First-principles data

When WVCoN4 in P3m1, No. 156 is calculated with DFT (r2SCAN), the volume of the conventional unit cell is 785.4 Å³, the number of formula units Z is 11 and the volume per atom is 10.20 Å³.
When Ti4WCo3 in P4/mmm is calculated with DFT (PBEsol), the volume of the conventional unit cell is 107.2 Å³ and the number of atoms in the cell is 8.